As4Co2Fe3 in No. 8 by r2SCAN meta-GGA => unit cell volume 265.5 Å³, number of atoms in the cell 18, volume per atom 14.75 Å³